DFT results

According to HSE06 hybrid DFT, In2CdCu2S5 (space group Cm) has a unit-cell volume of 446.4 Å³ and a number of atoms in the cell of 20.
At the HSEsol level, Rh2SiP2Te (space group P21) shows a unit cell volume of 198.8 Å³, a number of atoms in the cell of 12 and a volume per atom of 16.57 Å³.
According to r²SCAN+rVV10+SOC, W2Mo2Se3S5 (space group Cm) has a volume of the conventional unit cell (24 atoms) of 457.9 Å³.
At the SevenNet-l3i5 (machine-learned potential) level, bcc In shows a volume of the unit cell (2 atoms) of 55.67 Å³ and a volume per atom of 27.83 Å³.
According to r2SCAN meta-GGA, AlMgBaGe2 (space group I-4m2) has a unit cell volume (10 atoms) of 240.0 Å³.
At the HSE06+D3 level, InSiTe3 (space group P-31m) shows a conventional cell volume (10 atoms) of 290.6 Å³ and a volume per atom of 29.06 Å³.
According to PET-OMat-S (machine-learned potential), VAg4O4 (space group I-4) has a volume of the conventional unit cell of 276.3 Å³ and a number of atoms in the cell of 18.
At the optB86b-vdW level, Tm(OH)3 (space group Cc) shows a cell volume of 260.4 Å³ and a number of formula units Z of 4.
At the DFT (PBEsol) level, Ba2KO6I (space group Fm-3m) shows a conventional cell volume (40 atoms) of 634.5 Å³.
According to revPBE+D3, KAg2PS4 (space group I-42m) has a unit cell volume of 343.2 Å³ and a number of formula units Z of 2.
According to r2SCAN meta-GGA, Zr5Ga2Si (space group I4/mcm) has a unit cell volume of 639.7 Å³, a number of atoms in the cell of 32 and a volume per atom of 19.99 Å³.
According to DFT (PBEsol), CrLiTl2H6 (space group P-3m1) has a unit-cell volume of 124.8 Å³ and a number of atoms in the cell of 10.
At the r2SCAN meta-GGA level, KTiS2 (space group R-3m) shows a cell volume V (hexagonal axes) of 246.3 Å³ and a number of atoms in the cell of 12.
According to DFT (PBEsol), CdMoSr2O6 (space group Fm-3m) has a conventional cell volume (40 atoms) of 547.3 Å³.
According to r²SCANh, W5B21 (space group P6_3/m) has a unit cell volume of 439.4 Å³ and a number of formula units Z of 2.
According to DFT (PBEsol), Cs2NaTaTe4 (space group I-42m) has a unit cell volume of 637.1 Å³, a number of atoms in the cell of 16 and a volume per atom of 39.82 Å³.